Simulation summary

Calculations on Ca₂MgRu₂ (Immm, #71) with DFT (r2SCAN) yield a color coordinate L* of 80, an a* (CIELAB colour) of -2, a colour coordinate b* of 1 and a chroma C* of 2.
Calculations on SrAu2Ga2 (I4/mmm) with DFT (r2SCAN) yield a color coordinate L* of 86, an a* (CIELAB colour) of 0.00, a colour coordinate b* of 3 and a chroma C* of 3.
With DFT (r2SCAN), we obtain for ScNiRuAl (F-43m) a color coordinate L* of 72, an a* (CIELAB colour) of 2, a colour coordinate b* of 4 and a chroma C* of 4.
With DFT (r2SCAN), we obtain for Ba₂RhPt₃Ge₄ (P4̄m2, #115) a color coordinate L* of 77, an a* (CIELAB colour) of 5, a colour coordinate b* of 9 and a chroma C* of 10.